When SnZr<sub>2</sub>C MAX phase is calculated with r2SCAN+rVV10, the calculated density is 7.25 g/cc, the E<sub>hull</sub> (compound itself excluded from the hull) is -16 meV per atom, the cohesive energy of the solid is 6.70 eV atom⁻¹ and the density of states at the Fermi level is 0.39 per eV per atom. In the lab, SnZr2C (P63/mmc) shows a density of 7.2 g/cm³ (theoretical density from lattice parameters).
When rhombohedral FeBiO<sub>3</sub> is calculated with r2SCAN+U, the calculated density is 8.29 g/cc and the E<sub>hull</sub> (compound itself excluded from the hull) is 4 meV per atom. Experimentally, it has a density of 8.331 g/cm³ (perovskite, from unit-cell volume).